Simulation summary

Calculations on orthorhombic Au2La5N2 in Ima2 with r²SCAN+rVV10 yield a bulk modulus B0 of 71 GPa.
With r2SCAN, we obtain for trigonal Au2InSc3 in P-3m1 a bulk modulus B0 of 100 GPa.
With r²SCAN+rVV10, we obtain for monoclinic scandium oxyiodide (ScOI) in C2/m a bulk modulus B0 of 37 GPa.
Calculations on CaLaNi10 in P6/mmm with r2SCAN yield a bulk modulus B0 of 144 GPa.
Calculations on Sr6Mn3FeO14 in Amm2 with r²SCAN+U yield a bulk modulus B0 of 145 GPa.
With PET-OMat-S (machine-learned potential), we obtain for tetragonal Cr2Nb3 in P4/mmm a bulk modulus B0 of 192 GPa.
With r2SCAN, we obtain for orthorhombic BaMn2N3 in Cmcm a bulk modulus B0 of 56 GPa.
With r2SCAN, we obtain for tetragonal InMgSr6 in I4/mmm a bulk modulus B0 of 17 GPa.
With rVV10, we obtain for triclinic H7N3O2Sn2 in P-1 a bulk modulus B0 of 17 GPa.
With r²SCAN+rVV10, we obtain for rhombohedral BiLiTe2 in R-3m a bulk modulus B0 of 34 GPa.
With r²SCAN+rVV10, we obtain for CdZnTeSe in I212121 a bulk modulus B0 of 53 GPa.
Calculations on hexagonal O4Sn3Sr in P-62c with r2SCAN yield a bulk modulus B0 of 44 GPa.
With PET-OMat-S (machine-learned potential), we obtain for LaIrAl in P-62m a bulk modulus B0 of 102 GPa.
Calculations on orthorhombic AsGa5Sb2Te3 in Pmm2 with PBEsol yield a bulk modulus B0 of 38 GPa.
Calculations on hexagonal AgSb2Ti6 in P-62m with PET-OMAD-S (machine-learned potential) yield a bulk modulus B0 of 120 GPa.
With PET-OMAD-S (machine-learned potential), we obtain for hexagonal AsBaCu in P-6m2 a bulk modulus B0 of 55 GPa.